Simulation summary

* InBi2FeO6 (R3): GGA-PBEsol unit-cell volume (hexagonal axes, 30 atoms) 400.8 Å³
* Ge2Ru2Y (I4/mmm): r²SCAN unit cell volume 176.4 Å³, number of formula units Z 2
* KSe (dipotassium diselenide) (Immm): GGA-PBEsol unit cell volume (8 atoms) 286.4 Å³
* N4TiZr3 (Cmmm): PET-OMat-S (machine-learned potential) cell volume 184.8 Å³, number of atoms in the cell 16
* CdPbSeTe (R3m): GGA-PBE unit cell volume (hexagonal axes) 351.3 Å³, number of formula units Z 3
* Al3PtY3 (C2/m): r²SCAN unit-cell volume (28 atoms) 647.9 Å³
* CuMnS2Tl (Cc): r²SCAN volume of the conventional unit cell 439.0 Å³, number of atoms in the cell 20
* Al2In2P3Sb (Cm): PET-OMat-S (machine-learned potential) cell volume 408.8 Å³, number of formula units Z 2